Computed values

## hexagonal BRe$_3$Si$_2$Ti$_3$ (P$\bar{6}$)
r2SCAN results
magnetic moment per formula unit: 0.00 μB

## tetragonal Se$_4$Sm$_2$Sr (I$\bar{4}$2d)
r2SCAN+rVV10 results
remark: 4f moments left out
magnetic moment per formula unit: 0.00 μB

## tetragonal In$_5$IrYb (P4/mmm)
r2SCAN results
magnetic moment per formula unit: 0.00 μB

## Bi3RuO7 (C2221)
r2SCAN results
magnetic moment per formula unit: 0.00 μB

## monoclinic Au$_2$TiZn$_3$ (C2/m)
r2SCAN results
magnetic moment per formula unit: 0.00 μB

## tetragonal FeGeK$_2$O$_4$ (I$\bar{4}$)
r2SCAN+U results
magnetic moment per formula unit: 0.00 μB

## orthorhombic CoCrCs$_2$S$_4$ (Fddd)
r2SCAN+rVV10 results
magnetic moment per formula unit: 0.00 μB

## In2Ti6N7 (R-3m)
r2SCAN results
magnetic moment per formula unit: 0.00 μB

## tetragonal CoNi$_4$Ru$_3$ (P4/mmm)
TASK results
remark: another spin order may be lower
magnetic moment per formula unit: 6.29 μB

## rhombohedral N$_8$Ti$_7$ (R3m)
r2SCAN results
magnetic moment per formula unit: 0.00 μB

## orthorhombic CsO$_3$RbV (Amm2)
r2SCAN+U results
remark: the magnetic order is undecided
magnetic moment per formula unit: 1.00 μB

## monoclinic Cs$_3$N$_2$Pr (C2/m)
r2SCAN results
remark: 4f moments left out
magnetic moment per formula unit: 0.00 μB

## monoclinic Ag$_8$Cd$_4$MnS$_4$Se$_{12}$Sn$_3$ (Cm)
r2SCAN+rVV10 results
magnetic moment per formula unit: 3.00 μB

## Zr4CdTl (I41/amd)
r2SCAN+rVV10 results
magnetic moment per formula unit: 0.00 μB

## trigonal Fe$_3$InV$_2$ (P$\bar{3}$m1)
PBEsol results
magnetic moment per formula unit: 0.00 μB

## tetragonal Ga$_4$MgNiPt (P4/mmm)
r2SCAN results
magnetic moment per formula unit: 0.00 μB